{"formula": "TlEuMnS3", "sg": "P2_1/m", "case": "Eu-151 Moessbauer spectrometry", "xc": "r2SCAN meta-GGA", "Eu Mössbauer isomer shift with respect to EuF3 [mm/s]": -7.9, "quadrupole coupling eQV_zz at the Eu site [mm/s]": -4.10, "Vzz(Eu) [×10²¹ V/m²]": -3.26, "electric field gradient asymmetry η at the europium nucleus": 0.67}
{"formula": "EuCdPb", "sg": "P6_3mc", "case": "Eu-151 Moessbauer spectrometry", "xc": "r2SCAN meta-GGA", "Eu Mössbauer isomer shift with respect to EuF3 [mm/s]": -11.0, "quadrupole coupling eQV_zz at the Eu site [mm/s]": -0.18, "Vzz(Eu) [×10²¹ V/m²]": -0.143, "electric field gradient asymmetry η at the europium nucleus": 0.00}
{"formula": "EuAgP4O12", "sg": "P21/c", "case": "151Eu Mössbauer spectrum", "xc": "r2SCAN meta-GGA", "Eu Mössbauer isomer shift with respect to EuF3 [mm/s]": -0.1}
{"formula": "EuHgPb", "sg": "P6_3mc", "case": "Eu-151 Moessbauer spectrometry", "xc": "r2SCAN meta-GGA", "Eu Mössbauer isomer shift with respect to EuF3 [mm/s]": -11.2}
{"formula": "EuCrH5", "sg": "Pnma", "case": "151Eu Mössbauer spectrum", "xc": "r2SCAN meta-GGA", "Eu Mössbauer isomer shift with respect to EuF3 [mm/s]": -10.3, "quadrupole coupling eQV_zz at the Eu site [mm/s]": 5.41, "Vzz(Eu) [×10²¹ V/m²]": 4.31, "electric field gradient asymmetry η at the europium nucleus": 0.18}